DFT results

Within r²SCAN, brizziite (NaSbO3) is found to have an electron mass m* in the basal (ab) plane of 0.37 m_e and an effective electron mass in the c direction of 0.57 m_e.

Within r²SCAN, orthorhombic KUNbO6 in #62 is found to have an effective mass of electrons along the crystallographic b axis of 7.4 m_e.

Within r²SCAN, Li2AgRhBr6 in R3 is found to have an electron mass m* in the basal (ab) plane of 1.9 m_e and an effective electron mass in the c direction of 1.2 m_e.

Within r2SCAN+rVV10, C20H22N8Pd in P-1 is found to have a conduction-band effective mass at 6° to the b direction of 1.3 m_e and an electron effective mass m_e* at 9° from a of 8.9 m_e.

Within r²SCAN, orthorhombic BiSc2SbO8 in #65 is found to have a m_e*[100] of 0.27 m_e, an effective electron mass in the c direction of 0.35 m_e and an effective mass of electrons along the crystallographic b axis of 0.49 m_e.

Na2Ni(SeO4)2·2H2O in P-1 was studied in r2SCAN+U, where its electron effective mass m_e* at 8° from a equals 0.54 m_e, its electron effective mass m* along a direction tilted 8° from the reciprocal axis b* equals 0.58 m_e and its electron effective mass in a direction tilted 11 degrees from the c axis equals 0.62 m_e.

monoclinic K2ReBr2Cl4 in #12 was studied in r2SCAN+rVV10, where its effective mass of electrons along the crystallographic b axis equals 1.6 m_e and its effective electron mass in the c direction equals 1.9 m_e.

Within r2SCAN+rVV10, monoclinic C14H11O4Rb in #15 is found to have an effective mass of electrons along the crystallographic b axis of 2.4 m_e, an electron effective mass in a direction tilted 2 degrees from the c axis of 3.3 m_e and an electron effective mass at 2° from the normal to the bc plane of 33 m_e.

monoclinic C6H14N8O2 in #15 was studied in r2SCAN+rVV10, where its m_e*[100] equals 3.5 m_e, its m_e* (⊥ ab) equals 35 m_e and its effective mass of electrons along the crystallographic b axis equals 40 m_e.

tetragonal CaPb2Cl6 in #136 was studied in r2SCAN+rVV10, where its electron mass m* in the basal (ab) plane equals 3.1 m_e and its effective electron mass in the c direction equals 1.4 m_e.

Within r²SCAN, triclinic CuWO4 in #2 is found to have an electron effective mass m_e* at 16° to [1−10] of 11 m_e and an effective electron mass in the c direction of 30 m_e.

monoclinic Cs2Au2P2S6 in #12 was studied in r2SCAN+rVV10, where its effective mass of electrons along the crystallographic b axis equals 0.23 m_e, its electron effective mass in a direction tilted 4 degrees from the c axis equals 0.34 m_e and its electron effective mass at 4° from the normal to the bc plane equals 3.2 m_e.

Within r2SCAN+rVV10, monoclinic RbNaHfS3 in #15 is found to have an electron effective mass m_e* at 4° to [10−1] of 0.73 m_e, an electron effective mass m_e* at 2° to [101] of 2.2 m_e and an effective mass of electrons along the crystallographic b axis of 2.8 m_e.

Within r²SCAN, In2SnMoO8 in Cmmm is found to have an effective electron mass in the c direction of 0.41 m_e, a m_e*[100] of 0.69 m_e and an effective mass of electrons along the crystallographic b axis of 2.5 m_e.

Na2Mn2S3 in C2/c was studied in r²SCAN, where its effective mass of electrons along the crystallographic b axis equals 3.0 m_e, its electron effective mass in a direction tilted 11 degrees from the c axis equals 3.8 m_e and its electron effective mass at 11° from the normal to the bc plane equals 14 m_e.

huntite-type YCr3(BO3)4 was studied in r2SCAN+U, where its electron mass m* in the basal (ab) plane equals 3.9 m_e and its effective electron mass in the c direction equals 5.2 m_e.